Computed values

Formula, Symmetry, System, Theory, Remark, Mean electron effective mass [m_e]
C4H10N4O2, "P-1, triclinic", at 2 GPa, r2SCAN+D3(BJ), doubtful: the cell may not be fully relaxed, 1.64